First-principles data

| crystal | symmetry | system | functional | result |
|---|---|---|---|---|
| rhombohedral Sb2Se3 | R-3m | sheet, 1 layer | PBE+D4 | cleavage energy E$_{cl}$ 0.40 J m⁻² |
| Fe4NiAl8 | I4/mmm | double counting: fixed, kelvin: 600 | PBEsol+DMFT at 600 K with a fixed double counting, paramagnetic | computed paramagnetic-phase band gap from dynamical mean-field theory 0.0 eV; mass renormalisation factor within DMFT 1.2; Sommerfeld coefficient γ per formula unit from DMFT 5.8 mJ/(mol K²); DMFT long-time local moment along one axis in the paramagnetic state, maximum over sites 0.1 μB; largest single-axis instantaneous local moment from dynamical mean-field theory 1.60 μB |
| LiCuSc$_{2}$S$_{4}$ | P2/m | - | r2SCAN | volumetric mass density 3.47 g/cm^3; energy relative to competing phases 69 meV atom⁻¹; cohesion energy 4.86 eV per atom |
| Th3N3H2 | R3m | - | HSE06 | computed band gap 0.00 eV |